Within r2SCAN shifted to the HSE06 gap, YAg2AsSe4 (P2/m) is found to have a calculated onset–gap separation (E_onset − E_gap) of 0.72 eV, an absorption threshold for vertical transitions at α = 10 μm⁻¹ of 1.85 eV, an optical absorption coefficient for vertical transitions at a wavelength of 589 nm of 33 per μm and an ideal PCE at 0.5 μm absorber thickness (direct transitions only) of 4.1 %.
Within r2SCAN shifted to the HSE06 gap, tetragonal Ag2PdF6 (#136) is found to have a calculated onset–gap separation (E_onset − E_gap) of 0.20 eV, an absorption threshold for vertical transitions at α = 10 μm⁻¹ of 2.26 eV, an optical absorption coefficient for vertical transitions at a wavelength of 589 nm of 0.60 per μm and an ideal PCE at 0.5 μm absorber thickness (direct transitions only) of 18.2 %.
Within r2SCAN shifted to the HSE06 gap, monoclinic Li2P2Se6 (#12) is found to have a calculated onset–gap separation (E_onset − E_gap) of 0.31 eV, an absorption threshold for vertical transitions at α = 10 μm⁻¹ of 2.48 eV, an optical absorption coefficient for vertical transitions at a wavelength of 589 nm of 0.00 per μm and an ideal PCE at 0.5 μm absorber thickness (direct transitions only) of 15.4 %.
orthorhombic Rb2CoPd2S4 (#69) was studied in r2SCAN+rVV10 shifted to the HSE06 gap, where its calculated onset–gap separation (E_onset − E_gap) equals 0.20 eV, its absorption threshold for vertical transitions at α = 10 μm⁻¹ equals 2.40 eV, its optical absorption coefficient for vertical transitions at a wavelength of 589 nm equals 1.1 per μm and its ideal PCE at 0.5 μm absorber thickness (direct transitions only) equals 16.8 %.
hexagonal Sr3GaN3 (#176) was studied in r2SCAN shifted to the HSE06 gap, where its calculated onset–gap separation (E_onset − E_gap) equals 0.32 eV, its absorption threshold for vertical transitions at α = 10 μm⁻¹ equals 2.69 eV, its optical absorption coefficient for vertical transitions at a wavelength of 589 nm equals 5.6 per μm and its ideal PCE at 0.5 μm absorber thickness (direct transitions only) equals 21.7 %.
monoclinic K2CaUTe4 (#10) was studied in r2SCAN+rVV10 shifted to the HSE06 gap, where its calculated onset–gap separation (E_onset − E_gap) equals 0.44 eV, its absorption threshold for vertical transitions at α = 10 μm⁻¹ equals 2.66 eV, its optical absorption coefficient for vertical transitions at a wavelength of 589 nm equals 0.41 per μm and its ideal PCE at 0.5 μm absorber thickness (direct transitions only) equals 14.6 %.
Within r2SCAN+rVV10 shifted to the HSE06 gap, triclinic C24H26N2O14Zn2 (#2) is found to have a calculated onset–gap separation (E_onset − E_gap) of 0.05 eV, an absorption threshold for vertical transitions at α = 10 μm⁻¹ of 4.14 eV, an optical absorption coefficient for vertical transitions at a wavelength of 589 nm of 0.00 per μm and an ideal PCE at 0.5 μm absorber thickness (direct transitions only) of 2.5 %.
Within r2SCAN+rVV10 shifted to the HSE06 gap, orthorhombic LiTlPm2S4 (#63) (remark: 4f levels left out) is found to have a calculated onset–gap separation (E_onset − E_gap) of 0.28 eV, an absorption threshold for vertical transitions at α = 10 μm⁻¹ of 3.35 eV, an optical absorption coefficient for vertical transitions at a wavelength of 589 nm of 0.00 per μm and an ideal PCE at 0.5 μm absorber thickness (direct transitions only) of 10.3 %.
Within r2SCAN+rVV10 shifted to the HSE06 gap, orthorhombic Rb3Fe2Se4 (#62) is found to have a calculated onset–gap separation (E_onset − E_gap) of 0.12 eV, an absorption threshold for vertical transitions at α = 10 μm⁻¹ of 2.67 eV, an optical absorption coefficient for vertical transitions at a wavelength of 589 nm of 0.00 per μm and an ideal PCE at 0.5 μm absorber thickness (direct transitions only) of 11.7 %.
Within r2SCAN+U shifted to the HSE06 gap, tetragonal LuWO4 (#88) is found to have a calculated onset–gap separation (E_onset − E_gap) of 0.14 eV, an absorption threshold for vertical transitions at α = 10 μm⁻¹ of 4.64 eV, an optical absorption coefficient for vertical transitions at a wavelength of 589 nm of 1.0 per μm and an ideal PCE at 0.5 μm absorber thickness (direct transitions only) of 14.9 %.
Within r2SCAN+rVV10 shifted to the HSE06 gap, rhombohedral GdInTe2 (#166) is found to have a calculated onset–gap separation (E_onset − E_gap) of 1.03 eV, an absorption threshold for vertical transitions at α = 10 μm⁻¹ of 2.04 eV, an optical absorption coefficient for vertical transitions at a wavelength of 589 nm of 10 per μm and an ideal PCE at 0.5 μm absorber thickness (direct transitions only) of 0.9 %.
Within r2SCAN shifted to the HSE06 gap, hexagonal La3MnFeS7 (#173) is found to have a calculated onset–gap separation (E_onset − E_gap) of 0.04 eV, an absorption threshold for vertical transitions at α = 10 μm⁻¹ of 2.75 eV, an optical absorption coefficient for vertical transitions at a wavelength of 589 nm of 0.00 per μm and an ideal PCE at 0.5 μm absorber thickness (direct transitions only) of 14.7 %.
monoclinic Cs2VTe2Se (#12) was studied in r2SCAN+rVV10 shifted to the HSE06 gap, where its calculated onset–gap separation (E_onset − E_gap) equals 0.13 eV, its absorption threshold for vertical transitions at α = 10 μm⁻¹ equals 2.33 eV, its optical absorption coefficient for vertical transitions at a wavelength of 589 nm equals 0.12 per μm and its ideal PCE at 0.5 μm absorber thickness (direct transitions only) equals 18.7 %.
NaNpI6 (R-3) was studied in r2SCAN+rVV10 shifted to the HSE06 gap, where its calculated onset–gap separation (E_onset − E_gap) equals 0.08 eV.
Within r2SCAN shifted to the HSE06 gap, skutterudite Sn3Ir2S3 is found to have a calculated onset–gap separation (E_onset − E_gap) of 0.15 eV, an absorption threshold for vertical transitions at α = 10 μm⁻¹ of 2.22 eV, an optical absorption coefficient for vertical transitions at a wavelength of 589 nm of 5.8 per μm and an ideal PCE at 0.5 μm absorber thickness (direct transitions only) of 28.2 %.
Hf3TeBr7 (Cm) was studied in r2SCAN+rVV10 shifted to the HSE06 gap, where its calculated onset–gap separation (E_onset − E_gap) equals 0.16 eV, its absorption threshold for vertical transitions at α = 10 μm⁻¹ equals 2.77 eV, its optical absorption coefficient for vertical transitions at a wavelength of 589 nm equals 7.5 per μm and its ideal PCE at 0.5 μm absorber thickness (direct transitions only) equals 20.3 %.